Computed values

We ran r²SCAN + spin-orbit coupling on AuTeI in P21/c (remark: The undoped crystal's own electrons and holes change the coefficient by 10 μV/K or more up to 10¹⁸ per cm³ at 600 K and up to 10¹⁹ at 900 K, and the second set's often at heavier doping and lower temperature too. Those values hang on the gap, and on giving electrons and holes the same relaxation time. r2SCAN usually makes a gap too narrow. HSE06 gives these bands a gap of 1.15 eV) and found that its undoped conductivity over relaxation time (best conducting, 600 K) is 0.0031 ×10¹⁸ per Ω m s, its undoped conductivity over relaxation time (best conducting, 900 K) is 0.081 ×10¹⁸ per Ω m s, its undoped conductivity over relaxation time (second, 600 K) is 0.0030 ×10¹⁸ per Ω m s, its undoped conductivity over relaxation time (second, 900 K) is 0.077 ×10¹⁸ per Ω m s, its undoped conductivity over relaxation time (third, 600 K) is 0.0012 ×10¹⁸ per Ω m s and its undoped conductivity over relaxation time (third, 900 K) is 0.037 ×10¹⁸ per Ω m s. When Bi2TeSe2 in R3m is calculated with HSE06 + spin-orbit coupling, the undoped conductivity over relaxation time (a, 300 K) is 0.33 ×10¹⁸ per Ω m s, the undoped conductivity over relaxation time (a, 600 K) is 1.4 ×10¹⁸ per Ω m s, the undoped conductivity over relaxation time (a, 900 K) is 3.4 ×10¹⁸ per Ω m s, the undoped conductivity over relaxation time (c, 300 K) is 0.094 ×10¹⁸ per Ω m s, the undoped conductivity over relaxation time (c, 600 K) is 0.34 ×10¹⁸ per Ω m s and the undoped conductivity over relaxation time (c, 900 K) is 0.77 ×10¹⁸ per Ω m s. When Ca2GeSe3 in Immm is calculated with r²SCAN + spin-orbit coupling, the undoped conductivity over relaxation time (900 K) is 0.0027 ×10¹⁸ per Ω m s. When W3Se2S4 in P3m1 is calculated with HSE06 + spin-orbit coupling, the undoped conductivity over relaxation time (a, 600 K) is 0.00039 ×10¹⁸ per Ω m s and the undoped conductivity over relaxation time (a, 900 K) is 0.018 ×10¹⁸ per Ω m s. When LaYZn2As2O2 in P4mm is calculated with r²SCAN + spin-orbit coupling (remark: The undoped crystal's own electrons and holes change the coefficient by 10 μV/K or more up to 10¹⁸ per cm³ at 900 K, and the second set's often at heavier doping and lower temperature too. Those values hang on the gap, and on giving electrons and holes the same relaxation time. r2SCAN usually makes a gap too narrow. HSE06 gives these bands a gap of 1.49 eV), the undoped conductivity over relaxation time (600 K) is 0.00017 ×10¹⁸ per Ω m s and the undoped conductivity over relaxation time (900 K) is 0.011 ×10¹⁸ per Ω m s. When HgSnSe in P3m1 is calculated with HSE06 + spin-orbit coupling, the undoped conductivity over relaxation time (300 K) is 47 ×10¹⁸ per Ω m s, the undoped conductivity over relaxation time (600 K) is 53 ×10¹⁸ per Ω m s and the undoped conductivity over relaxation time (900 K) is 64 ×10¹⁸ per Ω m s. When NaTaN2 in R-3m is calculated with r²SCAN + spin-orbit coupling, the undoped conductivity over relaxation time (a, 900 K) is 0.0011 ×10¹⁸ per Ω m s and the undoped conductivity over relaxation time (c, 900 K) is 0.00028 ×10¹⁸ per Ω m s. We ran r²SCAN + spin-orbit coupling on NiGeS3 in C2/m (remark: The undoped crystal's own electrons and holes change the coefficient by 10 μV/K or more up to 10¹⁹ per cm³ at 900 K, and the second set's often at heavier doping and lower temperature too. Those values, of which some even have their sign reversed, hang on the gap, and on giving electrons and holes the same relaxation time. r2SCAN usually makes a gap too narrow) and found that its undoped conductivity over relaxation time (best conducting, 600 K) is 0.0012 ×10¹⁸ per Ω m s, its undoped conductivity over relaxation time (best conducting, 900 K) is 0.057 ×10¹⁸ per Ω m s, its undoped conductivity over relaxation time (second, 600 K) is 0.00077 ×10¹⁸ per Ω m s, its undoped conductivity over relaxation time (second, 900 K) is 0.029 ×10¹⁸ per Ω m s, its undoped conductivity over relaxation time (third, 600 K) is 0.00042 ×10¹⁸ per Ω m s and its undoped conductivity over relaxation time (third, 900 K) is 0.017 ×10¹⁸ per Ω m s. We ran HSE06 + spin-orbit coupling on trigonal GST225 and found that its undoped conductivity over relaxation time (a, 300 K) is 0.0078 ×10¹⁸ per Ω m s, its undoped conductivity over relaxation time (a, 600 K) is 0.31 ×10¹⁸ per Ω m s and its undoped conductivity over relaxation time (c, 300 K) is 0.00064 ×10¹⁸ per Ω m s. We ran r²SCAN + spin-orbit coupling on HgZnSe2 in Pmn21 (remark: The undoped crystal's own electrons and holes change the coefficient by 10 μV/K or more up to 10¹⁸ per cm³ at 600 K and up to 10¹⁹ at 900 K, and the second set's often at heavier doping and lower temperature too. Those values, of which some even have their sign reversed, hang on the gap, and on giving electrons and holes the same relaxation time. r2SCAN usually makes a gap too narrow. HSE06 gives these bands a gap of 0.81 eV) and found that its undoped conductivity over relaxation time (300 K) is 0.0021 ×10¹⁸ per Ω m s, its undoped conductivity over relaxation time (600 K) is 0.13 ×10¹⁸ per Ω m s and its undoped conductivity over relaxation time (900 K) is 0.60 ×10¹⁸ per Ω m s. We ran HSE06 + spin-orbit coupling on Ca4Bi2O in I4/mmm and found that its undoped conductivity over relaxation time (600 K) is 0.00063 ×10¹⁸ per Ω m s and its undoped conductivity over relaxation time (900 K) is 0.020 ×10¹⁸ per Ω m s. We ran HSE06 + spin-orbit coupling on BaZn2Sb2 in Pnma and found that its undoped conductivity over relaxation time (c, 300 K) is 0.25 ×10¹⁸ per Ω m s, its undoped conductivity over relaxation time (c, 600 K) is 0.97 ×10¹⁸ per Ω m s and its undoped conductivity over relaxation time (c, 900 K) is 2.1 ×10¹⁸ per Ω m s.